| formula | symmetry | functional | cell volume (6 atoms) [Å³] |
|---|---|---|---|
| LuPtP | Amm2 | HSE | 109.3 |